DFT results

Compound, Space group, Method, Wavenumber ν̃ of the most intense IR line [cm-1], Maximum IR mode intensity [km/mol], Total infrared absorption intensity [km/mol], Largest ω_LO among the polar modes [cm-1]
Ba2MgSnS5, Cmc21, r²SCAN+rVV10 and r²SCAN, 246, 514, 3306, 385